Simulation summary

1. SrRuFeO$_{6}$ [P-31m, trigonal]: revTPSS (remark: not the ground state) magnetic moment 0.32 μB per atom
2. Ba$_{8}$SrIn$_{2}$ [Imm2, orthorhombic]: r²SCAN magnetic moment 0.01 μB per atom